Crystal  Symmetry  Method  Result
RbMnSe2  I-4m2  r²SCAN  net magnetic moment 1.00 μB per atom
Rb2PdI3Cl  Amm2  HSE  calculated band gap 1.76 eV
ordered K<sub>2</sub>Se<sub>0.5</sub>S<sub>0.5</sub>  P4/mmm  DFT-LDA  elastic Debye temperature 218.0 K
potassium yttrium selenide (KYSe<sub>2</sub>)  R-3m  r2SCAN+rVV10  mass of the electrons' large polaron 0.794 mₑ; Fröhlich coupling α of the electrons 1.84; binding of the electrons' large polaron 52.7 meV; Fröhlich coupling α of the holes 1.96; binding of the holes' large polaron 56.0 meV; mean energy of the longitudinal polar phonons 28 meV